Computed values

| Crystal | Space group | Functional | Result |
|---|---|---|---|
| RbAuZrTe3 | No. 11 | r2SCAN+rVV10 | average Bader charge of Rb 0.78 e; average Bader charge of Au -0.35 e; average Bader charge of Zr 1.81 e; average Bader charge of Te -0.75 e |
| K3TlTe2 | No. 72 | r2SCAN+rVV10 | average Bader charge of K 0.78 e; average Bader charge of Tl 0.25 e; average Bader charge of Te -1.29 e |
| La5CoGa | No. 15 | r2SCAN | average Bader charge of La 0.66 e; average Bader charge of Co -1.63 e; average Bader charge of Ga -1.67 e |
| HfFeGe2 | No. 55 | r2SCAN | average Bader charge of Hf 1.49 e; average Bader charge of Fe 0.07 e; average Bader charge of Ge -0.78 e |
| BaCu6As2 | No. 123 | r2SCAN | average Bader charge of Ba 1.34 e; average Bader charge of Cu 0.06 e; average Bader charge of As -0.85 e |
| RbBe2MoF8 | No. 148 | r2SCAN+U | average Bader charge of Rb 0.93 e; average Bader charge of Be 1.78 e; average Bader charge of Mo 2.23 e; average Bader charge of F -0.84 e |
| CeOsSi3 | No. 107 | r2SCAN | average Bader charge of Ce 1.55 e; average Bader charge of Os -2.12 e; average Bader charge of Si 0.19 e |
| Y2Ir3PdGe4 | P-4m2 | r2SCAN | average Bader charge of Y 1.82 e; average Bader charge of Ir -1.35 e; average Bader charge of Pd -0.51 e; average Bader charge of Ge 0.23 e |
| La6RhAu3 | No. 14 | r2SCAN | average Bader charge of La 1.25 e; average Bader charge of Rh -1.92 e; average Bader charge of Au -1.86 e |
| Sc6C2PS3 | C2/m | r2SCAN | average Bader charge of Sc 1.74 e; average Bader charge of C -2.19 e; average Bader charge of P -1.79 e; average Bader charge of S -1.43 e |
| BaAl | No. 166 | r2SCAN+rVV10 | average Bader charge of Ba 0.77 e; average Bader charge of Al -0.77 e |
| VCo4Ni2 | No. 1 | r2SCAN | average Bader charge of V 1.09 e; average Bader charge of Co -0.11 e; average Bader charge of Ni -0.33 e |